Calculated properties

formula	symmetry	method	longest B bond length in the first coordination shell [Å]
magnesium boride (MgB4)	Pnma, orthorhombic	HSE06 hybrid DFT	1.819